Computed values

With r2SCAN, we obtain for orthorhombic Cr7C3 a fractional change in magnetic moment per fractional change in volume of 14.0 and a K of 200 GPa. Calculations on MnPd5In4 (No. 123) with r2SCAN yield a fractional change in magnetic moment per fractional change in volume of 0.29 and a K of 134 GPa. With r2SCAN, we obtain for TaFe2 (No. 194) a fractional change in magnetic moment per fractional change in volume of 1.26 and a K of 194 GPa. With r2SCAN, we obtain for Ta6VRu5 (Cmmm) a fractional change in magnetic moment per fractional change in volume of 16.8 and a K of 259 GPa. Calculations on VCoRuRh (No. 47) with r2SCAN yield a fractional change in magnetic moment per fractional change in volume of 2.78 and a K of 248 GPa. With r2SCAN, we obtain for FeAl2 (No. 227) a fractional change in magnetic moment per fractional change in volume of 2.04 and a K of 115 GPa. With r2SCAN, we obtain for Fe6Si2B (No. 189) a fractional change in magnetic moment per fractional change in volume of 0.61 and a K of 208 GPa. With r2SCAN, we obtain for Mg4NiIr (No. 123) a fractional change in magnetic moment per fractional change in volume of 5.55 and a K of 64.0 GPa. With r2SCAN, we obtain for Cr2Pt9Zn (No. 123) a fractional change in magnetic moment per fractional change in volume of 0.75 and a K of 236 GPa. With r2SCAN, we obtain for Hf2MoIr (No. 225) a fractional change in magnetic moment per fractional change in volume of 8.52 and a K of 201 GPa. With r2SCAN, we obtain for MnRhSb (F-43m) a fractional change in magnetic moment per fractional change in volume of 0.47 and a K of 121 GPa. With r2SCAN, we obtain for VMoCoPt (Pmmm) a fractional change in magnetic moment per fractional change in volume of 3.22 and a K of 237 GPa. Calculations on 6H-A Ba3NiSb2O9 with r²SCAN+U yield a fractional change in magnetic moment per fractional change in volume of -0.01 and a K of 116 GPa. Calculations on Ba2V5O9 (No. 123) with r²SCAN+U yield a fractional change in magnetic moment per fractional change in volume of 0.78 and a K of 162 GPa. With r2SCAN, we obtain for Ti5Ir (No. 65) a fractional change in magnetic moment per fractional change in volume of 2.07 and a K of 137 GPa. With r2SCAN, we obtain for Mn6GaAl (No. 123) a fractional change in magnetic moment per fractional change in volume of 0.79 and a K of 82.2 GPa. With r2SCAN, we obtain for La8FeAg2 (No. 12) a fractional change in magnetic moment per fractional change in volume of 2.18. Calculations on YMn6Si6 (No. 191) with r2SCAN yield a fractional change in magnetic moment per fractional change in volume of 1.06 and a K of 155 GPa. With r2SCAN, we obtain for Ti3Pd4In2 (No. 12) a fractional change in magnetic moment per fractional change in volume of 1.79 and a K of 142 GPa. Calculations on FeAl5 (I4/mcm) with r2SCAN yield a fractional change in magnetic moment per fractional change in volume of 3.36 and a K of 94.9 GPa. With r2SCAN, we obtain for CrFeGe2 (No. 4) a fractional change in magnetic moment per fractional change in volume of 0.73 and a K of 148 GPa. With r2SCAN, we obtain for Zr3Mn2Pd (No. 123) a fractional change in magnetic moment per fractional change in volume of 0.97 and a K of 94.8 GPa. Calculations on C15 Laves phase CeMg2 (Fd-3m) with r2SCAN yield a fractional change in magnetic moment per fractional change in volume of 0.71 and a K of 35.2 GPa. With r2SCAN, we obtain for Co3Ge4 (C2/m) a fractional change in magnetic moment per fractional change in volume of 2.40 and a K of 129 GPa. Calculations on Sc4CoPd2 (No. 166) with r2SCAN yield a fractional change in magnetic moment per fractional change in volume of 2.38 and a K of 91.6 GPa. Calculations on MnGeAsO (No. 129) with r²SCAN+rVV10 yield a fractional change in magnetic moment per fractional change in volume of 0.32 and a K of 32.4 GPa. Calculations on Sc5Pb3 (No. 193) with r2SCAN yield a fractional change in magnetic moment per fractional change in volume of 9.45. Calculations on MnNi2Au (No. 123) with r2SCAN yield a fractional change in magnetic moment per fractional change in volume of 0.55 and a K of 171 GPa. Calculations on BaLa2Ni (No. 160) with r2SCAN yield a fractional change in magnetic moment per fractional change in volume of -0.23 and a K of 18.8 GPa. Calculations on Co3Ni5 (No. 10) with r2SCAN yield a fractional change in magnetic moment per fractional change in volume of 0.50 and a K of 219 GPa. With r2SCAN, we obtain for Tb3Mn2C6 (No. 176) (remark: 4f moments left out) a fractional change in magnetic moment per fractional change in volume of 1.88 and a K of 142 GPa. Calculations on Ba2LaAu (No. 99) with r2SCAN yield a fractional change in magnetic moment per fractional change in volume of 0.46 and a K of 21.2 GPa.